1. BaCaCuO3 [C2/m]: PBEsol+DMFT Sommerfeld coefficient γ 2.394 mJ/(mol K²)
2. orthorhombic Ir3Fe intermetallic [Cmcm], under biaxial strain of +1% in the (001) plane: PBEsol+DMFT Sommerfeld coefficient γ 18.792 mJ/(mol K²)
3. Ti6Ga2C [Fm-3m], (111) surface, 9.4 Å film: PBEsol+DMFT Sommerfeld coefficient γ 49.797 mJ/(mol K²)
4. rhombohedral CuScO2: r2SCAN, harmonic upper bound over lower bound of the lowest forbidden phonon frequency range (DFT-r2SCAN, 1 if there is none) 1.09, r2SCAN zero-point vibrational energy 62.3 meV atom⁻¹, S_vib(298 K, r2SCAN) 86.8 J/(mol K)
5. monoclinic lithium lanthanum gold oxide LiLa2AuO6 [P2_1/c], element: Au: r2SCAN, harmonic upper bound over lower bound of the lowest forbidden phonon frequency range (DFT-r2SCAN, 1 if there is none) 1.17, r2SCAN zero-point vibrational energy 59.1 meV atom⁻¹, S_vib(298 K, r2SCAN) 220 J/(mol K), average vibrational frequency of Au (r2SCAN) 203 cm⁻¹, gold mean force constant ⟨F⟩ calculated with r2SCAN 784 N/m
6. trigonal TaW2Se2S4 [P3m1]: r2SCAN+rVV10 energy above the convex hull 62 meV atom⁻¹, cohesion energy 5.62 eV per atom, Fermi-level density of states 0.13 per eV per atom, bare Sommerfeld coefficient 2.88 mJ/(mol K²), ρ 7.71 g cm⁻³, formation energy per atom including spin-orbit coupling -0.845 eV per atom
7. orthorhombic cesium beryllium selenide Cs2BeSe2 [Cmmm]: r2SCAN+rVV10 vibrational contribution to the entropy at 50 K 65.0 J/(mol K), vibrational contribution to the entropy at 100 K 123.5 J/(mol K), vibrational contribution to the entropy at 200 K 194.5 J/(mol K), vibrational contribution to the entropy at 298 K 239.0 J/(mol K), vibrational contribution to the entropy at 600 K 321.5 J/(mol K), vibrational contribution to the entropy at 1000 K 384.0 J/(mol K)
8. antiperovskite Sc3InC: DFT (r2SCAN) energy above the convex hull 0.0 meV atom⁻¹, cohesion energy 5.23 eV per atom, Fermi-level density of states 0.07 per eV per atom, bare Sommerfeld coefficient 0.80 mJ/(mol K²), ρ 4.64 g cm⁻³
9. AgCuIn2Te2Se2 [C2]: r2SCAN+rVV10 Cv (T = 50 K) 92.8 J/(mol K), Cv (T = 100 K) 152.8 J/(mol K), Cv (T = 200 K) 185.6 J/(mol K), Cv (T = 298 K) 192.8 J/(mol K), Cv (T = 600 K) 197.6 J/(mol K), Cv (T = 1000 K) 199.2 J/(mol K)
10. tetragonal FeZn2Al intermetallic [I-4m2]: DFT (r2SCAN) energy above the convex hull 48 meV atom⁻¹, cohesion energy 2.87 eV per atom, Fermi-level density of states 0.27 per eV per atom, bare Sommerfeld coefficient 2.56 mJ/(mol K²), ρ 6.73 g cm⁻³
11. monoclinic Rh5IrIn6 intermetallic [P2/m]: DFT (r2SCAN) energy above the convex hull 11 meV atom⁻¹, cohesion energy 4.52 eV per atom, Fermi-level density of states 0.32 per eV per atom, bare Sommerfeld coefficient 9.1 mJ/(mol K²), ρ 11.7 g cm⁻³, formation energy per atom including spin-orbit coupling -0.456 eV per atom
12. orthorhombic TiV2SiC4 [Pmm2]: PBEsol+DMFT Sommerfeld coefficient γ 9.904 mJ/(mol K²)
13. cubic NbNi4Zn intermetallic [F-43m]: DFT (r2SCAN) energy above the convex hull 74 meV atom⁻¹, cohesion energy 4.62 eV per atom, Fermi-level density of states 0.72 per eV per atom, bare Sommerfeld coefficient 10.14 mJ/(mol K²), ρ 9.01 g cm⁻³
14. tetragonal Pd5Ag2Bi intermetallic [I4/mmm]: DFT (r2SCAN) energy above the convex hull 0.0 meV atom⁻¹, cohesion energy 3.73 eV per atom, Fermi-level density of states 0.43 per eV per atom, bare Sommerfeld coefficient 8.16 mJ/(mol K²), ρ 11.99 g cm⁻³, formation energy per atom including spin-orbit coupling -0.140 eV per atom
15. rhombohedral magnesium tin telluride MgSnTe2 [R-3m]: r2SCAN+rVV10 energy above the convex hull 54 meV atom⁻¹, cohesion energy 3.18 eV per atom, Fermi-level density of states 0.02 per eV per atom, bare Sommerfeld coefficient 0.24 mJ/(mol K²), ρ 5.67 g cm⁻³, formation energy per atom including spin-orbit coupling -0.591 eV per atom
16. cubic MgCu7 intermetallic [Fm-3m]: DFT (r2SCAN) energy above the convex hull 57 meV atom⁻¹, cohesion energy 3.61 eV per atom, Fermi-level density of states 0.31 per eV per atom, bare Sommerfeld coefficient 5.76 mJ/(mol K²), ρ 8.03 g cm⁻³